Calculations on tetragonal Ta5Ge3 in I4/mcm with r2SCAN yield a lattice vibrational entropy at 50 K of 24.0 J/(mol K), a lattice vibrational entropy at 100 K of 87.2 J/(mol K), a lattice vibrational entropy at 200 K of 193.6 J/(mol K), a lattice vibrational entropy at 298 K of 266.4 J/(mol K), a lattice vibrational entropy at 600 K of 400.8 J/(mol K) and a lattice vibrational entropy at 1000 K of 502.4 J/(mol K).
With r2SCAN, harmonic, at constant volume, we obtain for trigonal Mn2Co3Si in P-3m1 a molar heat capacity at constant volume at 298 K (harmonic, r²SCAN) of 131.4 J/(mol K).
With r2SCAN, we obtain for the compound Pt2Al a volume change relative to the constituent elements of -5.70 %, a ΔHf of -262.23 kJ/mol, an energy above the convex hull of competing phases of -5.85 kJ/mol, an E of 248.000 GPa, a bulk modulus B of 226.2 GPa and a polycrystalline shear modulus of 94.1 GPa.
With PBEsol+DMFT, we obtain for Ti3Mo3Ge2Si in P-62m a γ of 21.582 mJ/(mol K²).
Calculations on tetragonal YPtSn3 in I4mm with r2SCAN yield an E_above_hull of 268 meV atom⁻¹, an atomisation energy per atom of 4.36 eV per atom, a Fermi-level density of states of 0.25 per eV per atom, an unrenormalised electronic heat capacity coefficient of 2.90 mJ/(mol K²), a density of 8.38 g/cm^3 and a ΔHf (incl. SOC) of -0.430 eV per atom.
Calculations on orthorhombic Ca2Mg2Cu in Ibam with r2SCAN yield an E_above_hull of 62 meV atom⁻¹, an atomisation energy per atom of 2.36 eV per atom, a Fermi-level density of states of 0.64 per eV per atom, an unrenormalised electronic heat capacity coefficient of 7.60 mJ/(mol K²) and a density of 2.39 g/cm^3.
Calculations on monoclinic Mo2Ni3Pt4 in C2/m with r2SCAN yield an E_above_hull of 14 meV atom⁻¹, an atomisation energy per atom of 5.57 eV per atom, a Fermi-level density of states of 0.57 per eV per atom, an unrenormalised electronic heat capacity coefficient of 12.15 mJ/(mol K²), a density of 15.51 g/cm^3 and a ΔHf (incl. SOC) of -0.239 eV per atom.
Calculations on tetragonal Y2RuPd in P4/mmm with r2SCAN yield an E_above_hull of 0.0 meV atom⁻¹, an atomisation energy per atom of 5.33 eV per atom, a Fermi-level density of states of 0.34 per eV per atom, an unrenormalised electronic heat capacity coefficient of 3.24 mJ/(mol K²) and a density of 7.83 g/cm^3.
With r2SCAN, we obtain for YbPuRu2 in R-3m an E_above_hull of 0.0 meV atom⁻¹, an atomisation energy per atom of 4.70 eV per atom, a Fermi-level density of states of 1.17 per eV per atom, an unrenormalised electronic heat capacity coefficient of 11.00 mJ/(mol K²) and a density of 13.23 g/cm^3.
Calculations on RhSb2 in P21/c with r2SCAN yield a constant-volume heat capacity (Cv, 50 K) of 22.2 J/(mol K), a constant-volume heat capacity (Cv, 100 K) of 50.1 J/(mol K), a constant-volume heat capacity (Cv, 200 K) of 66.9 J/(mol K), a constant-volume heat capacity (Cv, 298 K) of 71.1 J/(mol K), a constant-volume heat capacity (Cv, 600 K) of 73.8 J/(mol K) and a constant-volume heat capacity (Cv, 1000 K) of 74.4 J/(mol K).
With r2SCAN, we obtain for monoclinic Ce4TiO4S4 in C2/m an E_above_hull of 32 meV atom⁻¹, an atomisation energy per atom of 6.35 eV per atom, a Fermi-level density of states of 0.63 per eV per atom, an unrenormalised electronic heat capacity coefficient of 19.4 mJ/(mol K²) and a density of 5.17 g/cm^3.
With r2SCAN, we obtain for tetragonal MnRhPdGa in I-4m2 an E_above_hull of 7 meV atom⁻¹, an atomisation energy per atom of 4.55 eV per atom, a Fermi-level density of states of 0.15 per eV per atom, an unrenormalised electronic heat capacity coefficient of 1.36 mJ/(mol K²) and a density of 9.85 g/cm^3.
Calculations on tetragonal CoSnGe in P4/nmm with PET-MAD, harmonic, at constant volume, on a structure that the potential relaxed and DFT didn't yield a harmonic phonon heat capacity at 298 K calculated with a machine-learned potential of 71.1 J/(mol K).
With r2SCAN, we obtain for orthorhombic MgCo6As2P2 in Amm2 an E_above_hull of 48 meV atom⁻¹, an atomisation energy per atom of 4.24 eV per atom, a Fermi-level density of states of 0.36 per eV per atom, an unrenormalised electronic heat capacity coefficient of 9.2 mJ/(mol K²) and a density of 7.45 g/cm^3.
With r2SCAN, we obtain for monoclinic Sc4Mg3Bi in C2/m an E_above_hull of 69 meV atom⁻¹, an atomisation energy per atom of 3.14 eV per atom, a Fermi-level density of states of 0.78 per eV per atom, an unrenormalised electronic heat capacity coefficient of 14.64 mJ/(mol K²), a density of 4.09 g/cm^3 and a ΔHf (incl. SOC) of -0.188 eV per atom.
With r2SCAN, we obtain for YTiZn4 in F-43m an E_above_hull of 69 meV atom⁻¹, an atomisation energy per atom of 2.75 eV per atom, a Fermi-level density of states of 0.51 per eV per atom, an unrenormalised electronic heat capacity coefficient of 7.20 mJ/(mol K²) and a density of 6.50 g/cm^3.